Computed values

[DFT-r2SCAN] Y₄SnC₂S (space group #187): colour CIELAB (L*) = 70, colour CIELAB (a*) = 0.00, colour CIELAB (b*) = 11, colour CIELAB (C*) = 11
[DFT-r2SCAN] ordered AuSn₀.₅Ge₀.₅ (space group #166): colour CIELAB (L*) = 92, colour CIELAB (a*) = 0.00, colour CIELAB (b*) = -2, colour CIELAB (C*) = 2